Computed values

Ni2O3 (R-3), double counting: following, bands: r2scan, kelvin: 600, wavelength: 633 by r²SCAN+DMFT at 600 K with no U on the anions => reflectance at 633 nm by DMFT 39 %, absorption coefficient at 633 nm by DMFT 36.8 per μm, photon energy at which an insulator's absorption reaches 5 per μm by DMFT 0.6 eV, solar absorptance of a 200 nm film by DMFT 97 %